Simulation summary

compound	space group	system	theory	calculated energy gap [eV]	measured
Sr2Pt4Sb3As	P-4m2	-	hybrid DFT (HSE06)	0.00	-
Sr₂AcPaSb₄	P2/m	-	hybrid DFT (HSE06)	0.49	-
CsPb₂CrBr₈	P1̄	-	hybrid DFT (HSE06)	2.97	-
Li3RhO4	Cmmm	-1% biaxial strain in the (010) plane	PBEsol+DMFT	0.00	-
CuGeF₆	P2₁/c	-	hybrid DFT (HSE06)	4.61	-
HgAlInSe₂Te₂	C2	-	GW (G₀W₀@r²SCAN)	1.87	-
SnWO₄	C2/c	-	hybrid DFT (HSE06)	3.42	SnWO4 (β, cubic, P213): band gap = 2.6 eV
Cs₃UNp₂S₆	C2/m	-	r²SCAN+rVV10	0.00	-
EuV₂O₂F₈	P1̄	-	hybrid DFT (HSE06)	0.17	-
LaScO2S	P4mm	-	hybrid DFT (HSE06)	4.36	-
CuAgZnSiSe₄	I4̄	-	hybrid DFT (HSE06)	1.44	-
La₈Ir₅Ag	I4̄	-	DFT (r2SCAN)	0.00	-
SrSnI₄	C2/m	-	r²SCAN+rVV10	2.45	-
Cu₂CdGeTe₂S₂	C2	-	B3LYP	1.17	-
TiMoGe2Si2	Amm2	-	PBEsol+DMFT	0.00	-
GaAl₃AsSb₃	P3m1	-	r²SCAN-L	0.00	-